DFT results

Task: estimate the r2SCAN result for tetragonal Pa2Pt4BeSi3 in P-4m2.
Answer: DOS(E_F) 0.51 per eV per atom

Q: What does r²SCAN shifted to the HSE06 gap with spin–orbit coupling give for tetragonal CsPbI2Cl in P4/mmm?
A: The computed offset of the absorption onset above the band gap is 0.15 eV, the lowest photon energy with direct absorption coefficient α_dir ≥ 10 μm⁻¹ is 2.10 eV, the direct-transition absorption coefficient α(589 nm) is 10 per μm and the maximum theoretical PV efficiency for a 0.5-micrometer-thick absorber (direct absorption only) is 21.0 %.

Q: What does r2SCAN give for VRh4Zn2Ga in P4/mmm?
A: The R(450 nm) is 62 %, the R(550 nm) is 58 %, the R(633 nm) is 56 % and the R(650 nm) is 55 %.

Q: What does r2SCAN give for tetragonal La2Ir4PdGe3 in P-4m2?
A: The mean atoms-in-molecules (AIM) charge on La is 1.65 e, the mean atoms-in-molecules (AIM) charge on Ir is -0.97 e, the mean atoms-in-molecules (AIM) charge on Pd is -0.29 e and the mean atoms-in-molecules (AIM) charge on Ge is 0.29 e.

Q: What does MS-PBEl give for tetragonal LaCo2NiC in P4/mmm?
A: The density of states N(E) averaged over approximately E_F ± 0.4 eV is 0.706 states/eV per atom.

Task: estimate the SevenNet-0 (machine-learned potential) result for monoclinic In7Sn3 in C2/m (remark: doubtful: it relaxed to a cell whose proportions differ from the given one's by over 8%).
Answer: volume per atom 27.7 Å^3/atom

Q: What does PET-OMat-S (machine-learned potential) give for Y4RuCu3 in P4/mmm?
A: The E_f is -0.29 eV per atom.

Task: estimate the r²SCAN with spin–orbit coupling result for monoclinic Ba2AsP in Cm.
Answer: spin splitting of the valence band 0.00 meV, spin-splitting coefficient α_VB 0.06 eV Å and SOC-induced conduction-band spin splitting 1 meV

Q: What does r2SCAN give for orthorhombic HfZr3Ga2 in Fmm2?
A: The bandgap calculated with spin–orbit coupling (SOC) is 0.00 eV.

Q: What does r2SCAN give for trigonal Ti2Co3Ga in P-3m1?
A: The bulk modulus B_0 is 178 GPa.

Q: What does r²SCAN+rVV10 give for Zr3TiS8 in R-3m?
A: The stiffness matrix element C11 is 141 GPa, the stiffness matrix element C12 is 29.0 GPa, the stiffness matrix element C13 is 10.0 GPa, the stiffness matrix element C33 is 33.6 GPa, the stiffness matrix element C44 is 3.9 GPa and the stiffness matrix element C14 is 1.1 GPa.

Q: What does r2SCAN give for La3Pt4Zn4 in Immm?
A: The R(450 nm) is 44 %, the R(550 nm) is 52 %, the R(633 nm) is 56 % and the R(650 nm) is 56 %.

Task: estimate the PET-OMAD-S (machine-learned potential) result for rhombohedral BaPdSi2 in R-3m.
Answer: lowest optical phonon frequency at Γ (imaginary shown as negative) 97.22 1/cm

Q: What does r²SCAN+rVV10 give for orthorhombic Ba2ZnSnS5 in Cmc21 (absolute temperature 600 K)?
A: The median phonon MFP for thermal transport is 15 nm, the median group speed of heat-conducting phonon modes is 2.0 km/s and the median lifetime of heat-carrying phonons is 5.8 ps.

Experimentally, InAs (F-43m) has a formation enthalpy of -58.6 kJ/mol (298 K).
Q: What does HSE06+D3 give for zinc-blende InAs?
A: The E_f is -0.29 eV per atom.

Task: estimate the the RPA on formation and cohesion (on r²SCAN's orbitals) result for orthorhombic Cs2SiP2 in Ibam.
Answer: RPA energy of formation ΔE_f -0.62 eV per atom

Q: What does r²SCAN+rVV10 give for BiGeTe3 in P-31m?
A: The E_f is -0.19 eV per atom.

Task: estimate the r²SCAN+rVV10 result for Zr9S2(001) on rhombohedral Al2O3(01-12).
Answer: shortest distance across the interface 2.17 Å and interface dipole potential step ΔV 0.28 eV

Q: What does r²SCAN+U and HSE06 give for monoclinic Ni3Mo2O8(TeO3) in C2/m?
A: The ε_inf is 4.36, the ionic dielectric constant is 4.77, the index of refraction (n) is 2.09, the Δn is 0.114, the reflectance in the transparent region below the gap is 0.124 and the electronic polarizability is 26.0 Å³ per formula unit.

Task: estimate the r²SCAN+rVV10 result for amorphous 55La2O3·45ZrO2 (remark: a learned potential made the glass).
Answer: mean Born effective charge of lanthanum 4.13 e, mean Born effective charge of oxygen -2.63 e and mean Born effective charge of zirconium 4.81 e

Task: estimate the r2SCAN result for Ba2Pt4Zn3Sn in P-4m2.
Answer: bandwidth of hyperbolic dispersion 0.00 eV and mean imaginary part of the interband dielectric function from 800 to 2500 nm 29

Q: What does HSE06 give for orthorhombic Cu2SnS2Se in Imm2?
A: The computed minimum direct band gap is 0.579 eV.

Q: What does r2SCAN give for tetragonal CsRb2HgH5 in I4/mcm?
A: The Cs-site V_zz is -4.42 ×10²¹ V/m², the η of the EFG at Cs is 0.00, the abs(C_Q) for Cs is 0.367 MHz, the position of the highest-frequency peak in the cesium NQR spectrum is 0.079 MHz, the Rb-site V_zz is -2.72 ×10²¹ V/m² and the η of the EFG at Rb is 0.19.

Q: What does r2SCAN give for monoclinic Cs2HfMo3O12 in C2/c?
A: The 2p-projected electron count per O site in the occupied bands is 4.8 and the occupied O 2p band centre relative to the VBM is -1.72 eV.